Computed values

Ga2Te3 [I4_1md]
functional: r²SCAN+rVV10 and r²SCAN
conduction-band Fröhlich electron–phonon coupling constant: 0.524
polaronic binding energy of a conduction electron: 11 meV
electron-polaron mass m_pol: 0.39 m₀
hole–LO-phonon Fröhlich coupling αh: 0.638
Eb (hole polaron): 13 meV
effective mass of the hole polaron: 0.66 m₀

TaWCN [Pm]
functional: DFT-PBEsol
unit-cell parameter a: 5.061 Å
b: 2.845 Å
length of lattice vector c: 5.830 Å
density ρ: 15.46 g cm⁻³
average distance from each atom to its closest neighbor: 2.191 Å
conventional unit-cell parameter β: 90.16 °

InAgCs2Cl6 double perovskite
functional: r²SCAN+rVV10 and r²SCAN
conduction-band Fröhlich electron–phonon coupling constant: 2.29
polaronic binding energy of a conduction electron: 51 meV
electron-polaron mass m_pol: 0.46 m₀
hole–LO-phonon Fröhlich coupling αh: 4.62
Eb (hole polaron): 106 meV

RbMg4P2As [P4/mmm]
functional: DFT-r2SCAN
average volume per atom: 25.1 Å³/atom

Rh3Ni [Pmmm], (110) surface, 6.5 Å film
functional: DFT-PBEsol
work function: 5.20 eV

Ga8NiMg2 [P4/mmm]
functional: DFT-r2SCAN
lightness in the CIE L*a*b* color space: 91
a* value: 1
yellowness (b*): 1
C*ab: 1

Ca6K2Si4O15 [P2/c], vacant Ca site (Va_Ca), crystallographic site 2e, x/a = 0, y/b = 0.7, z/c = 0.25
functional: DFT-HSE06
remark: further charges may be stable
(−1/0) charge transition level above the VBM: 1.00 eV
(−1/0) charge transition level below the CBM: 5.65 eV
(−2/−1) charge transition level above the VBM: 1.10 eV
(−2/−1) charge transition level below the CBM: 5.56 eV

MgSrBaSb2 [Cmc2_1], calculated at 300 K
functional: r²SCAN+rVV10
median phonon mean free path for heat conduction: 21 nm
median velocity of the phonons responsible for heat conduction: 1.7 km/s
median τph (heat carriers): 12 ps

pyrite-type MgSe2 [Pa-3]
functional: DFT-r2SCAN
single-crystal elastic constant C11: 98.9 GPa
single-crystal elastic constant C12: 32.8 GPa
single-crystal elastic constant C44: 34.0 GPa

Ca2SrBa [Cmcm]
functional: DFT-r2SCAN
Vzz at the Ba nucleus: -1.18 ×10²¹ V/m²
EFG asymmetry (Ba): 0.82
modulus of the barium nuclear quadrupole coupling e²Qq/h: 6.72 MHz
highest zero-field quadrupole resonance frequency of the Ba nuclei: 3.72 MHz
Vzz at the Sr nucleus: 0.88 ×10²¹ V/m²
EFG asymmetry (Sr): 0.22

tetragonal GeP [I4mm]
functional: DFT-r2SCAN
Vzz at the Ge nucleus: -2.98 ×10²¹ V/m²
EFG asymmetry (Ge): 0.00
modulus of the germanium nuclear quadrupole coupling e²Qq/h: 14.1 MHz
highest zero-field quadrupole resonance frequency of the Ge nuclei: 2.35 MHz
Vzz at the P nucleus: -1.52 ×10²¹ V/m²
EFG asymmetry (P): 0.00

Ga3B4Sb7 [R3m]
functional: PET-OMat-S (machine-learned potential)
bulk elastic modulus: 65 GPa

UTlK2Se4 [P2/m]
functional: r²SCAN+rVV10
ΔEf: -1.27 eV/atom

a-S-Ge (18 at.% Ge, balance S)
functional: r²SCAN+rVV10
remark: a learned potential made the glass; this method failed its lab check; its conductivities tend to be low
Allen–Feldman (AF) thermal conductivity at T = 300 K: 0.164 W m⁻¹ K⁻¹
thermal diffusivity κ/(ρc) at 300 K: 0.126 mm²/s

AlKSe2 [I4/mcm], +2.4% biaxial (001) strain at constant perpendicular cell length
functional: PBEsol+D3(BJ)
remark: doubtful
mh* (harmonic average over directions): 0.760 m₀

CaLi2GeSe2S2 [Fmm2]
functional: AM05
computed energy gap: 1.56 eV

In4CuPdSr2 [Amm2]
functional: DFT-r2SCAN
5p orbital population per In atom (occupied states): 2.4
centroid of the occupied In 5p PDOS (EF = 0): -2.44 eV

MgIn2S3 [P-3m1], on the lattice of MgY2S3
functional: PET-OMat-S (machine-learned potential)
modulus of rigidity (Hill average): 31.94 GPa
VRH Young's modulus: 83.85 GPa
stiffness matrix element C11: 117.9 GPa
stiffness matrix element C12: 50.71 GPa
stiffness matrix element C13: 55.40 GPa
stiffness matrix element C33: 112.9 GPa

α-quartz SiO2 [P3_221], Al-H pair (Al_Si–H_i)
functional: DFT-HSE06
remark: Al_Si–H_i(-2) is lower with its parts further apart
(−2/0) charge transition level above the VBM: 6.56 eV
(−2/0) charge transition level below the CBM: 1.22 eV

Ca3SiO [Pm-3m]
functional: HSE06 + spin-orbit coupling
intrinsic thermopower at 300 K: -28 μV K⁻¹
intrinsic thermopower at 600 K: 40 μV K⁻¹
intrinsic thermopower at 900 K: 56 μV K⁻¹

C14H4O6 [P21/c]
functional: r²SCAN+rVV10 shifted to the HSE06 gap
refractive index n (λ → ∞): 2.02
electronic part of the relative permittivity (εel): 4.07
refractive index at a wavelength of 589 nm: 2.26
birefringence Δn at long wavelengths: 0.332
589 nm birefringence: 0.288
direct absorption onset at α = 1 μm⁻¹: 2.50 eV

Ca2SiB2O7 [P-421m]
functional: DFT-r2SCAN
ε(0): 8.8

BaOHF [Pmn2_1]
functional: DFT-r2SCAN
hole mass along the a-axis: 7.5 m₀
hole effective mass along the c axis: 17 m₀
b-axis hole mass mh,b: 17 m₀

Rh3Li3GeO8 [R-3m]
functional: DFT-r2SCAN
average Bader volume of Li: 3.1 Å3
average Bader volume of Rh: 12.0 Å3
average Bader volume of Ge: 6.1 Å3
average Bader volume of O: 12.2 Å3

CaCo2O4 [P21/m]
functional: DFT-r2SCAN
bulk elastic modulus: 164 GPa

SnY4S2 [Cmcm]
functional: r²SCAN+rVV10
average Bader volume of Y: 18.7 Å3
average Bader volume of Sn: 43.7 Å3
average Bader volume of S: 27.6 Å3

Hg7Se5Te2 [R3m]
functional: MACE-MPA-0 (machine-learned potential)
stiffness matrix element C44: 12.31 GPa
Poisson's ratio (Voigt–Reuss–Hill average): 0.339
polycrystalline P-wave velocity: 2.780 km/s
polycrystalline transverse sound velocity: 1.372 km/s
elastic Debye temperature θD: 143.2 K

PuCu2AgCl8 [P-1]
functional: r²SCAN+rVV10
computed minimum direct band gap: 0.36 eV
computed band gap including spin-orbit coupling: 0.30 eV

Mn3B [I-42m]
functional: MACE-MPA-0 (machine-learned potential)
average volume per atom: 9.4 Å³/atom

HfNa2Si2O7 [P-1], N atom occupying an O lattice site (N_O), site multiplicity 2, Wyckoff letter i, coordinates 0.22, 0.61, 0.83
functional: DFT-HSE06
remark: further charges may be stable
(−1/0) charge transition level above the VBM: 2.31 eV
(−1/0) charge transition level below the CBM: 4.16 eV

Na3LiMn2O6 [C2/m]
functional: r²SCAN+U
m(Mn): 2.68 μ_B

SnPd7Se2 [I4/mmm]
functional: DFT-r2SCAN
lightness in the CIE L*a*b* color space: 77
a* value: 3
yellowness (b*): 5
C*ab: 6